## Br3 Cl1 S4 Zr2 (space group P1)
r²SCAN+D3(BJ) results
unit cell volume (10 atoms): 257.6 Å³

## Ag4AlGa (space group Pmc21)
DFT-PBEsol results
unit cell volume: 194.9 Å³
number of atoms in the cell: 12
volume per atom: 16.24 Å³

## In1 O3 Sr1 (space group Pm-3m)
DFT (LDA) results
unit cell volume: 68.14 Å³
number of atoms in the cell: 5

## K2 Sn1 Te3 (space group Cmce)
MACE-MPA-0 (machine-learned potential) results
unit cell volume (48 atoms): 1874 Å³
volume per atom: 39.05 Å³

## O6 Si2 Ti1 (space group C222)
DFT (LDA) results
unit cell volume (Z = 2): 278.3 Å³
volume per atom: 15.46 Å³

## As1 Bi1 Mo1 (space group C2/m)
hybrid DFT (HSE06) results
unit cell volume: 271.3 Å³
number of formula units Z: 4

## Pb4 Se3 Sn2 Te3 (space group C2/m)
BEEF-vdW results
unit cell volume: 789.9 Å³
number of formula units Z: 2

## O11 Sc2 Si4 (space group P-1)
HSE06+D3 results
unit cell volume: 247.0 Å³
number of formula units Z: 1

## Au1 Ba1 Ga2 Zn1 (space group Imm2)
vdW-DF2 results
unit cell volume (Z = 2): 262.0 Å³

## Br3 Cs2 I3 Zr1 (space group R3m)
TPSS results
unit cell volume (hexagonal axes): 1229 Å³
number of formula units Z: 3
volume per atom: 45.50 Å³

## K2CaH4 (space group I4/mmm)
r²SCAN+rVV10 results
unit cell volume (14 atoms): 269.4 Å³

## Ca1 Cu1 In2 (space group I4/mcm)
r²SCAN+rVV10 results
unit cell volume: 360.2 Å³
number of atoms in the cell: 16